DFT results

Sr11AlSb9 (space group Iba2) by r²SCAN+rVV10 -> per-atom electron population of the occupied Al(3p) states 2.1, per-atom electron population of the occupied Sb(5s) states 1.7, mean energy of the filled antimony 5s states measured from the valence band edge -8.43 eV, per-atom electron population of the occupied Sb(5p) states 4.7, mean energy of the filled antimony 5p states measured from the valence band edge -1.52 eV
Sc2VFe5B2 (space group P4/mbm) by r²SCAN -> per-atom electron population of the occupied B(2p) states 2.8, boron 2p band centre (filled states only, Fermi level at zero) -3.73 eV
BaZnIn3 (space group I-4m2) by r²SCAN -> per-atom electron population of the occupied Ba(5p) states 6.0, barium 5p band centre (filled states only, Fermi level at zero) -13.94 eV, per-atom electron population of the occupied Zn(3d) states 10, zinc 3d band centre (filled states only, Fermi level at zero) -7.32 eV, per-atom electron population of the occupied In(5s) states 1.2, indium 5s band centre (filled states only, Fermi level at zero) -5.79 eV
BaNi2Ga2 (space group Fddd) by r²SCAN -> per-atom electron population of the occupied Ba(5p) states 5.9, barium 5p band centre (filled states only, Fermi level at zero) -13.55 eV, per-atom electron population of the occupied Ni(3d) states 8.9, nickel 3d band centre (filled states only, Fermi level at zero) -1.87 eV, per-atom electron population of the occupied Ga(4s) states 1.5, gallium 4s band centre (filled states only, Fermi level at zero) -6.42 eV
La2Au4Ga3Sb (space group P-4m2) by r²SCAN -> per-atom electron population of the occupied La(5d) states 2.1, lanthanum 5d band centre (filled states only, Fermi level at zero) -2.51 eV, per-atom electron population of the occupied La(4f) states 0.2, lanthanum 4f band centre (filled states only, Fermi level at zero) -1.88 eV, per-atom electron population of the occupied Au(5d) states 9.5, gold 5d band centre (filled states only, Fermi level at zero) -5.13 eV
U2ClF6 (space group C2/m) by r²SCAN+U -> per-atom electron population of the occupied F(2p) states 5.5, mean energy of the filled fluorine 2p states measured from the valence band edge -6.13 eV
ZrW14Mo (space group Cmmm) by r²SCAN -> per-atom electron population of the occupied Zr(4d) states 3.3, zirconium 4d band centre (filled states only, Fermi level at zero) -2.51 eV, per-atom electron population of the occupied W(5d) states 4.9, tungsten 5d band centre (filled states only, Fermi level at zero) -2.99 eV, per-atom electron population of the occupied Mo(4d) states 5.2, molybdenum 4d band centre (filled states only, Fermi level at zero) -2.83 eV
YIn2GaI6 (space group R3) by r²SCAN+rVV10 -> per-atom electron population of the occupied Ga(4p) states 1.1, per-atom electron population of the occupied I(5p) states 5.3, mean energy of the filled iodine 5p states measured from the valence band edge -2.17 eV
Ag2Cl13 (space group P-1) by r²SCAN+rVV10 -> per-atom electron population of the occupied Ag(4d) states 9.4, silver 4d band centre (filled states only, Fermi level at zero) -3.80 eV, per-atom electron population of the occupied Cl(3p) states 5.1, chlorine 3p band centre (filled states only, Fermi level at zero) -2.38 eV
holmium hexaboride (space group Pm-3m) by r²SCAN -> per-atom electron population of the occupied Ho(5d) states 1.6, holmium 5d band centre (filled states only, Fermi level at zero) -4.80 eV, per-atom electron population of the occupied B(2p) states 2.5, boron 2p band centre (filled states only, Fermi level at zero) -6.34 eV
Rb3AgMg2Cl8 (space group P-3m1) by r²SCAN+rVV10 -> per-atom electron population of the occupied Rb(4p) states 6.0, mean energy of the filled rubidium 4p states measured from the valence band edge -9.44 eV, per-atom electron population of the occupied Ag(4d) states 9.9, mean energy of the filled silver 4d states measured from the valence band edge -1.37 eV, per-atom electron population of the occupied Cl(3p) states 5.8, mean energy of the filled chlorine 3p states measured from the valence band edge -1.96 eV
Ba2SnS4 (space group Pna2_1) by r²SCAN+rVV10 -> per-atom electron population of the occupied Ba(5p) states 6.0, mean energy of the filled barium 5p states measured from the valence band edge -11.85 eV, per-atom electron population of the occupied Sn(5s) states 1.1, mean energy of the filled tin 5s states measured from the valence band edge -8.07 eV, per-atom electron population of the occupied Sn(5p) states 2.1, per-atom electron population of the occupied S(3p) states 5.1
ordered CsHg0.5Cd0.5Br3 (space group P2_1/c) by r²SCAN+rVV10 -> per-atom electron population of the occupied Br(4p) states 5.6, mean energy of the filled bromine 4p states measured from the valence band edge -1.48 eV
La3CuGa2 (space group Pnma) by r²SCAN -> per-atom electron population of the occupied Ga(4s) states 1.2, gallium 4s band centre (filled states only, Fermi level at zero) -5.87 eV, per-atom electron population of the occupied Ga(4p) states 2.3, gallium 4p band centre (filled states only, Fermi level at zero) -1.22 eV
Cs2KAg3As2 (space group R-3m) by r²SCAN+rVV10 -> per-atom electron population of the occupied As(4s) states 1.8, mean energy of the filled arsenic 4s states measured from the valence band edge -9.66 eV, per-atom electron population of the occupied As(4p) states 4.4, mean energy of the filled arsenic 4p states measured from the valence band edge -1.15 eV
NaTl2HgCl5 (space group Cmc21) by r²SCAN+rVV10 -> per-atom electron population of the occupied Tl(6s) states 1.9, mean energy of the filled thallium 6s states measured from the valence band edge -3.15 eV, per-atom electron population of the occupied Tl(6p) states 0.8, per-atom electron population of the occupied Hg(5d) states 10, mean energy of the filled mercury 5d states measured from the valence band edge -5.82 eV, per-atom electron population of the occupied Cl(3p) states 5.5
Sr3RhSn2 (space group Pnma) by r²SCAN -> per-atom electron population of the occupied Rh(4d) states 8.7, rhodium 4d band centre (filled states only, Fermi level at zero) -1.91 eV, per-atom electron population of the occupied Sn(5s) states 1.7, tin 5s band centre (filled states only, Fermi level at zero) -7.06 eV, per-atom electron population of the occupied Sn(5p) states 3.7, tin 5p band centre (filled states only, Fermi level at zero) -1.56 eV
BaNi(PO4)2 (space group C2/m) by r²SCAN+U -> per-atom electron population of the occupied O(2p) states 5.0, mean energy of the filled oxygen 2p states measured from the valence band edge -2.89 eV
Pt6CuIn (space group P4/mmm) by r²SCAN -> per-atom electron population of the occupied Pt(5d) states 9.0, platinum 5d band centre (filled states only, Fermi level at zero) -3.32 eV, per-atom electron population of the occupied Cu(3d) states 9.7, copper 3d band centre (filled states only, Fermi level at zero) -2.32 eV, per-atom electron population of the occupied In(5s) states 1.1, indium 5s band centre (filled states only, Fermi level at zero) -7.10 eV
Ni2ZnGe (space group Fm-3m) by r²SCAN -> per-atom electron population of the occupied Ge(4p) states 3.5, germanium 4p band centre (filled states only, Fermi level at zero) -4.87 eV
ordered Ba0.8Sr0.2Te (space group I4/mmm) by r²SCAN+rVV10 -> per-atom electron population of the occupied Ba(5p) states 6.0, mean energy of the filled barium 5p states measured from the valence band edge -12.52 eV, per-atom electron population of the occupied Te(5s) states 1.9, mean energy of the filled tellurium 5s states measured from the valence band edge -9.36 eV, per-atom electron population of the occupied Te(5p) states 5.4, mean energy of the filled tellurium 5p states measured from the valence band edge -1.02 eV
CrNb4S8 (space group P6_3/mmc) by r²SCAN -> per-atom electron population of the occupied Cr(3d) states 4.8, chromium 3d band centre (filled states only, Fermi level at zero) -2.99 eV, per-atom electron population of the occupied Nb(4d) states 4.1, per-atom electron population of the occupied S(3p) states 4.4, sulfur 3p band centre (filled states only, Fermi level at zero) -3.84 eV
C5H10Cl2O2 (space group Cc) by r²SCAN+rVV10 -> per-atom electron population of the occupied Cl(3p) states 5.2, mean energy of the filled chlorine 3p states measured from the valence band edge -1.64 eV
NaIrAs (space group P4/nmm) by r²SCAN -> per-atom electron population of the occupied Ir(5d) states 7.9, iridium 5d band centre (filled states only, Fermi level at zero) -3.59 eV, per-atom electron population of the occupied As(4s) states 1.7, arsenic 4s band centre (filled states only, Fermi level at zero) -12.35 eV, per-atom electron population of the occupied As(4p) states 3.8, arsenic 4p band centre (filled states only, Fermi level at zero) -4.75 eV
Ta5Nb6Pd (space group Immm) by r²SCAN -> per-atom electron population of the occupied Ta(5d) states 4.0, tantalum 5d band centre (filled states only, Fermi level at zero) -1.74 eV, per-atom electron population of the occupied Nb(4d) states 4.3, niobium 4d band centre (filled states only, Fermi level at zero) -1.88 eV, per-atom electron population of the occupied Pd(4d) states 9.1, palladium 4d band centre (filled states only, Fermi level at zero) -3.93 eV
BaFe2Ga3 (space group Cmcm) by r²SCAN -> per-atom electron population of the occupied Ba(5p) states 5.9, barium 5p band centre (filled states only, Fermi level at zero) -13.90 eV, per-atom electron population of the occupied Fe(3d) states 6.7, iron 3d band centre (filled states only, Fermi level at zero) -2.78 eV, per-atom electron population of the occupied Ga(4s) states 1.2, gallium 4s band centre (filled states only, Fermi level at zero) -6.78 eV
BaSr3Pt (space group Pmn21) by r²SCAN+rVV10 -> per-atom electron population of the occupied Ba(5p) states 6.0, barium 5p band centre (filled states only, Fermi level at zero) -14.56 eV, per-atom electron population of the occupied Pt(5d) states 9.6, platinum 5d band centre (filled states only, Fermi level at zero) -3.14 eV
BaLa5Se8 (space group I-4) by r²SCAN+rVV10 -> per-atom electron population of the occupied Ba(5p) states 6.0, barium 5p band centre (filled states only, Fermi level at zero) -14.31 eV, per-atom electron population of the occupied La(5d) states 1.8, per-atom electron population of the occupied La(4f) states 0.2, lanthanum 4f band centre (filled states only, Fermi level at zero) -3.11 eV, per-atom electron population of the occupied Se(4p) states 4.7
C18H14CuN8 (space group P-1) by r²SCAN+rVV10 -> per-atom electron population of the occupied Cu(3d) states 9.2, mean energy of the filled copper 3d states measured from the valence band edge -1.95 eV, per-atom electron population of the occupied C(2p) states 2.7, mean energy of the filled carbon 2p states measured from the valence band edge -4.80 eV, per-atom electron population of the occupied N(2p) states 3.8, mean energy of the filled nitrogen 2p states measured from the valence band edge -3.82 eV
Lu2V2O7 (space group P1) by r²SCAN+U -> per-atom electron population of the occupied Lu(5d) states 1.2, mean energy of the filled lutetium 5d states measured from the valence band edge -5.14 eV, per-atom electron population of the occupied Lu(4f) states 14, mean energy of the filled lutetium 4f states measured from the valence band edge -3.97 eV, per-atom electron population of the occupied V(3d) states 3.0, mean energy of the filled vanadium 3d states measured from the valence band edge -4.30 eV
La8P3Se5 (space group R-3m) by r²SCAN+rVV10 -> per-atom electron population of the occupied La(5d) states 2.0, per-atom electron population of the occupied La(4f) states 0.2, lanthanum 4f band centre (filled states only, Fermi level at zero) -2.42 eV, per-atom electron population of the occupied P(3p) states 3.7, phosphorus 3p band centre (filled states only, Fermi level at zero) -2.70 eV, per-atom electron population of the occupied Se(4p) states 4.5
Ba3Te2 (space group R-3m) by r²SCAN+rVV10 -> per-atom electron population of the occupied Ba(5p) states 6.0, barium 5p band centre (filled states only, Fermi level at zero) -14.65 eV, per-atom electron population of the occupied Te(5s) states 1.9, tellurium 5s band centre (filled states only, Fermi level at zero) -11.36 eV, per-atom electron population of the occupied Te(5p) states 5.4, tellurium 5p band centre (filled states only, Fermi level at zero) -3.08 eV